First-principles data

Ba3GeS2O3 (R3m, No. 160)
functional: mBEEF
volume per atom: 24.6 A^3/atom

BaTeS2 (Imm2, No. 44)
functional: r2SCAN and r2SCAN+rVV10
maximum Pockels coefficient r_max: 4.70 pm/V
maximum electro-optic figure of merit n³r: 57.2 pm/V
maximum electro-optic figure of merit n³r/ε (ε along the field): 6.90 pm/V

P63/mmc Tl(10-10) on I4/mmm SnF4(001)
functional: r2SCAN+rVV10
shortest nearest-neighbor distance across the interface: 2.49 angstrom
interfacial dipole: -3.27 eV

NbMo3CN3 (P3m1, No. 156)
functional: rev-vdW-DF2
remark: doubtful: it includes the strain energy of another functional's geometry
enthalpy of formation: -0.67 eV atom⁻¹